Calculated properties

largely disordered PtY/a-ZrO2, with 2 interfacial O atoms per nm²
functional: r2SCAN with HSE06 band edges
remark: a learned potential made the glass; doubtful
p-SBH: 4.286 eV

crystalline TaYN2/a-ZrO2, with 7 interfacial O atoms per nm²
functional: r2SCAN with HSE06 band edges
remark: a learned potential made the glass; doubtful
p-SBH: 3.954 eV

Mg3Pt on amorphous Al2O3
functional: r2SCAN with HSE06 band edges
remark: a learned potential made the glass; doubtful
p-SBH: 4.93 eV

crystalline Ta3Lu/a-HfO2, with 4.5 interfacial O atoms per nm²
functional: r2SCAN with HSE06 band edges
remark: a learned potential made the glass; doubtful
p-SBH: 4.293 eV

Pd3Al/a-Al2O3
functional: r2SCAN with HSE06 band edges
remark: a learned potential made the glass; doubtful
p-SBH: 3.66 eV

crystalline PtTa/a-ZrO2, with 7 interfacial O atoms per nm²
functional: r2SCAN with HSE06 band edges
remark: a learned potential made the glass; doubtful
p-SBH: 3.452 eV

amorphous B0.7Sr0.3O1.35 on 4H-SiC
functional: r2SCAN with hybrid band edges
remark: a learned potential made the glass
VBM of the semiconductor relative to the insulator: 3.179 eV

Pt3Ti/a-SiO2
functional: r2SCAN with HSE06 band edges
remark: a learned potential made the glass; doubtful
p-SBH: 4.59 eV

Cu3Os on amorphous Al2O3
functional: r2SCAN with HSE06 band edges
remark: a learned potential made the glass; doubtful
p-SBH: 4.267 eV

crystalline Mo3Zn/a-Al2O3
functional: r2SCAN with HSE06 band edges
remark: a learned potential made the glass; doubtful
p-SBH: 4.182 eV

GaN–a-Sm0.9Ta0.1O1.6 interface
functional: r2SCAN with hybrid band edges
remark: a learned potential made the glass; 4f levels left out
VBM of the semiconductor relative to the insulator: 0.899 eV

GaN–a-Ta0.9Sc0.1O2.06N0.23 interface
functional: r2SCAN with hybrid band edges
remark: a learned potential made the glass
VBM of the semiconductor relative to the insulator: 0.587 eV